DFT-r2SCAN run on tetragonal Ta₅GaB₂ [I4/mcm] finished: mean Bader charge (Ta) = 0.84 e, mean Bader charge (Ga) = -1.27 e, mean Bader charge (B) = -1.47 e
LAK run on Mg8SeTe7 [Pmm2] finished: hole mass (harmonic mean over directions) = 0.499 m_e
rev-vdW-DF2 run on monoclinic LiTlBr₄ [C2/m] finished: mean electron effective mass = 0.30 electron masses
r2SCAN+rVV10 shifted to the HSE06 gap run on monoclinic Rb₂KErCl₆ [P2₁/c] finished: refractive index at long wavelengths = 1.62, electronic permittivity = 2.62, refractive index at 589 nm = 1.64, birefringence at long wavelengths = 0.004, birefringence at 589 nm = 0.004, Abbe number = 46
PET-MAD-S 1.6 (machine-learned potential) run on tetragonal MgCd₂Zn₂Te₅ [I4̄m2] finished: bulk modulus = 41 GPa
DFT-r2SCAN run on Ti2PdPt [Cmmm] finished: states at Fermi level with spin-orbit coupling = 0.72 per eV per atom
DFT-r2SCAN run on trigonal SrYPt₂Zn₂ [P3̄m1] finished: permittivity at 633 nm (ε1) = -7.8, permittivity at 633 nm (ε2) = 17
r2SCAN+rVV10 with HSE06 band edges run on AlSb(110)/ScAlN₂(110) [wurtzite (10-10)] stack finished: valence offset (film less substrate) = 2.43 eV, conduction offset (film less substrate) = -0.22 eV
DFT-PBEsol run on tetragonal barium ferroniobate (Ba₂FeNbO₆) [P4/mmm], Hf on the Nb site (Hf_{Nb}), 1 out of 4 (remark: not the ground state; doubtful) finished: net spin moment of the cell = 16.06 μB
r2SCAN+rVV10 run on monoclinic RbKCuVSe₄ [C2] finished: density = 4.15 g/cm³, energy above competing phases = 9 meV/atom, cohesive energy = 3.75 eV/atom
r2SCAN+rVV10 run on trigonal Cs₃LiPu₂Cl₉ [P3̄m1] finished: magnetisation = 0.28 T, spin polarisation at Fermi level = 100 %
DFT-r2SCAN run on orthorhombic BaSrAl₄O₈ [Imm2] finished: electron Frohlich coupling = 2.91, electron polaron binding = 146 meV, electron polaron mass = 0.78 m_e, hole Frohlich coupling = 11.3, mean longitudinal polar phonon = 48 meV